Al1 B1 Ba1 F2 O3 [P-62c, #190], point defect $\mathrm{V_{F}}$ by r²SCAN with HSE06 band edges (remark: further charges may be stable) => photoluminescence linewidth at 300 K for recombination of a valence-band hole with the defect in charge state 0 0.87 eV